DFT (r2SCAN) run on Sc4Fe7Ge6 (Im-3m) finished: computed energy gap = 0.00 eV
DFT (r2SCAN) run on Ba2LuTaO6 (Fm-3m) finished: computed energy gap = 3.96 eV
hybrid DFT (HSE06) run on monoclinic K3Sr2USe6 (C2/m) finished: computed energy gap = 2.31 eV
DFT (r2SCAN) run on tetragonal Hf4RuRh3 (I4/mmm) finished: computed energy gap = 0.00 eV
r2SCAN+rVV10 run on rhombohedral ordered Cs0.25Rb0.75HgBr3 (R32) finished: computed energy gap = 2.74 eV
GW (G₀W₀@HSE06) run on monoclinic SnWO5 (C2), +1% uniaxial strain along [010] finished: computed energy gap = 4.37 eV
r2SCAN+rVV10 run on monoclinic Ba4SbAsCl2 (P2/m) finished: computed energy gap = 1.01 eV
hybrid DFT (HSE06) run on Rb2K4Zn2O5 (C2/m) finished: computed energy gap = 2.96 eV
hybrid DFT (HSE06) run on tetragonal Ti2Rh (I4/mmm), at 10 GPa finished: computed energy gap = 0.00 eV; vs experiment: Ti2Rh (phase not stated) at ambient pressure: band gap 0 eV (a metal, no gap)
hybrid DFT (HSE06) run on cubic antiperovskite Sr3PN finished: computed energy gap = 1.30 eV
revPBE run on 1T-vanadium(IV) selenide finished: computed energy gap = 0.00 eV
hybrid DFT (HSE06) run on rhombohedral Li6OsO6 (R-3) finished: computed energy gap = 1.45 eV